Computed values

Within HSE06+D3(BJ), TiTa2NbS8 (P2/m) is found to have a volume of 17.9 Å³/atom.